According to DFT (r2SCAN), Y2Rh5InGe2 [P4/mbm] has a volume of the unit cell of 343.4 Å³ and a number of formula units Z of 2.